Calculated properties

Crystal & Space group & Method & Result \\
\hline
barite-type BaCrO4 & - & LDA & volume of the conventional unit cell (Z = 4) 341.8 Å³; volume per atom 14.24 Å³ \\
Ca5Al2Si3O14 & P1, no. 1 & r²SCAN & volume of the unit cell 323.8 Å³; number of atoms in the cell 24 \\
ZrAl2 & Fddd, no. 70 & GGA-PBE & cell volume V (Z = 8) 456.1 Å³ \\
UNpO6 & Fm-3m, no. 225 & r²SCAN & conventional cell volume (Z = 4) 559.7 Å³ \\
RaAgAuGeS4 & C2, no. 5 & r²SCAN & conventional cell volume 411.4 Å³; number of atoms in the cell 16 \\
V2PdAuS4 & P-31m, no. 162 & PET-MAD-S 1.6 (machine-learned potential) & cell volume 394.2 Å³; number of formula units Z 3 \\
MnZr2O5 & Cmcm, no. 63 & r2SCAN+U & conventional cell volume 447.7 Å³; number of atoms in the cell 32; volume per atom 13.99 Å³ \\
Ta4TeSe7 & P3m1 & HSE06+D3(BJ) & unit cell volume 249.3 Å³; number of formula units Z 1 \\
HfCu3SeS3 & R3m & GGA-PBEsol & unit cell volume (hexagonal axes) 497.0 Å³; number of formula units Z 3 \\
Ba4Cd2Sb3P & Cm, no. 8 & PET-MAD-S 1.6 (machine-learned potential) & volume of the conventional unit cell 720.8 Å³; number of formula units Z 2 \\
SrPrCuTe3 & Cmcm, no. 63 & r2SCAN+rVV10 & unit cell volume 744.0 Å³; number of atoms in the cell 24 \\
Ca3Zn2O5 & R-3m & GGA-PBEsol & unit cell volume (hexagonal axes) 354.4 Å³; number of formula units Z 3 \\
Ga3BNAs3 & Pmm2, no. 25 & PET-OMat-S (machine-learned potential) & unit cell volume (Z = 1) 142.4 Å³ \\
HfInB & P-3m1 & r²SCAN & unit cell volume (Z = 2) 97.86 Å³; volume per atom 16.31 Å³ \\
Hf4Zr4Mo3WIr4 & P-43m, no. 215 & r2SCAN-L & cell volume 285.7 Å³; number of atoms in the cell 16 \\
MgZn3Se2Te2 & Pmm2, no. 25 & GGA-PBEsol & cell volume 208.6 Å³; number of atoms in the cell 8; volume per atom 26.07 Å³ \\